Simulation summary

Crystal & Symmetry & System & Method & Result & lab value \\
\hline
La3Ag3Sb4 & I-43d & - & r2SCAN+rVV10 & density 7.74 g/cm³; energy above competing phases 44 meV/atom; cohesive energy 4.25 eV/atom & - \\
ZnTe & F-43m & - & DFT (r2SCAN) & density 5.61 g/cm³; energy above competing phases -402 meV/atom; cohesive energy 2.44 eV/atom & density = 5.7 g/cm³ (300 K), cohesive energy = 2.25 eV per atom (298 K) \\
MnWO4 & C2 & - & r2SCAN+U & density 6.15 g/cm³; energy above competing phases 49 meV/atom & MnWO4 (NiWO4 type, P2/c): density = 7.234 g/cm³ (298 K, X-ray density, X-ray powder diffraction) \\
ZnBe3Se4 & I-42m & - & DFT (r2SCAN) & density 4.59 g/cm³; energy above competing phases 15 meV/atom; cohesive energy 3.77 eV/atom & - \\
Hf4Zr5N9 & I4/mmm & - & DFT (r2SCAN) & density 10.08 g/cm³; energy above competing phases 2 meV/atom; cohesive energy 7.31 eV/atom; states at Fermi level 0.29 per eV per atom & - \\
SrLaCuFeO5 & Pmmm & - & r2SCAN+U & density 6.14 g/cm³; energy above competing phases 42 meV/atom & - \\
Be2BPN4 & I-42m & - & DFT (r2SCAN) & density 3.35 g/cm³; energy above competing phases 76 meV/atom; cohesive energy 5.69 eV/atom & - \\
LiN3 & R-3m & - & DFT (r2SCAN) & density 1.86 g/cm³; energy above competing phases 56 meV/atom; cohesive energy 4.14 eV/atom & LiN3 (monoclinic, C2/m): density = 1.83 g/cm³ \\
MgTiBr4 & R-3m & - & r2SCAN+rVV10 & density 4.12 g/cm³; energy above competing phases 1 meV/atom; cohesive energy 3.65 eV/atom & - \\
Li3P7 & R3c & - & DFT (r2SCAN) & density 1.77 g/cm³; energy above competing phases 69 meV/atom; cohesive energy 3.21 eV/atom & - \\
Th2OsN4 & I4/mmm & - & DFT (r2SCAN) & density 11.37 g/cm³; energy above competing phases 22 meV/atom; cohesive energy 6.78 eV/atom; states at Fermi level 0.33 per eV per atom & - \\
hexagonal MnNiGa & P63/mmc & - & DFT-PBE & density 7.95 g/cm³; energy above competing phases 31 meV/atom; cohesive energy 4.00 eV/atom; states at Fermi level 0.57 per eV per atom & - \\
HfCo3B2 & P6/mmm & - & DFT (r2SCAN) & density 10.40 g/cm³; energy above competing phases 47 meV/atom; cohesive energy 5.98 eV/atom; states at Fermi level 0.33 per eV per atom & - \\
Li2WO4 & I-42d & no spin & DFT-PBE & density 4.75 g/cm³; cohesive energy 5.72 eV/atom & - \\
La3Rh5B3 & Pmm2 & - & DFT (r2SCAN) & density 8.51 g/cm³; cohesive energy 5.92 eV/atom; states at Fermi level 0.33 per eV per atom & - \\
SnPS3 & Pc & - & DFT-PBE & density 3.22 g/cm³; energy above competing phases -49 meV/atom; cohesive energy 3.53 eV/atom & density = 3.574 g/cm³ (monoclinic, single crystal, calculated from X-ray cell) \\
Ba2Si & Pnma & - & r2SCAN+rVV10 & density 4.44 g/cm³; energy above competing phases -40 meV/atom; cohesive energy 3.56 eV/atom & - \\
Y4Fe3O12 & P-1 & - & r2SCAN+U & density 5.37 g/cm³; energy above competing phases 47 meV/atom & - \\
vacancy-ordered double perovskite Rb2SnBr6 & Fm-3m & - & DFT-PBE & density 3.83 g/cm³; energy above competing phases -48 meV/atom; cohesive energy 2.66 eV/atom & - \\
CsAgTe & Pnma & - & DFT (r2SCAN) & density 4.41 g/cm³; cohesive energy 2.70 eV/atom & - \\
AlB2-type TaB2 & - & no spin & DFT-PBE & density 12.17 g/cm³; cohesive energy 7.53 eV/atom; states at Fermi level 0.33 per eV per atom & TaB2 (P6/mmm): density = 12.58 g/cm³; TaB2 (hexagonal, P6/mmm): cohesive energy = 7.37 eV per atom (atomization energy from thermochemical data at 298 K) \\
ZnGa2TiN4 & P-42m & - & DFT (r2SCAN) & density 5.50 g/cm³; energy above competing phases 50 meV/atom; cohesive energy 4.68 eV/atom & - \\
CsCr5Te4S4 & C2/m & - & DFT-PBE & density 5.22 g/cm³; energy above competing phases 14 meV/atom; cohesive energy 3.65 eV/atom & - \\
MgCuSi & Pnma & - & DFT (r2SCAN) & density 4.24 g/cm³; energy above competing phases 46 meV/atom; cohesive energy 3.57 eV/atom; states at Fermi level 0.31 per eV per atom & - \\
Hf3Ta2Si3C & P63/mcm & - & DFT (r2SCAN) & density 11.81 g/cm³; cohesive energy 7.17 eV/atom; states at Fermi level 0.16 per eV per atom & - \\
Ba2Co2O5 & C2/c & - & r2SCAN+U & density 5.97 g/cm³ & - \\
CeIn & P4/mmm & - & DFT (LDA) & density 8.81 g/cm³; states at Fermi level 2.19 per eV per atom & - \\
NaCa2Al6 & P-3m1 & - & DFT (r2SCAN) & density 2.33 g/cm³; cohesive energy 3.21 eV/atom; states at Fermi level 0.497 per eV per atom & - \\
Ba2BiSb2 & Immm & - & DFT-PBEsol & density 6.81 g/cm³; states at Fermi level 0.45 per eV per atom & - \\
CaAl4O7 & C2/c & - & r2SCAN+rVV10 & density 2.92 g/cm³; energy above competing phases 29 meV/atom; cohesive energy 6.44 eV/atom & density = 2.92 g/cm³ (monoclinic) \\
Ca3AlN3 & P21/c & - & DFT (r2SCAN) & density 3.09 g/cm³; energy above competing phases -8 meV/atom; cohesive energy 4.67 eV/atom & density = 2.993 g/cm³ (monoclinic, single crystal, calculated from X-ray cell) \\
LiMn2Br2Cl4 & P1 & - & r2SCAN+rVV10 & density 3.38 g/cm³; cohesive energy 3.37 eV/atom & - \\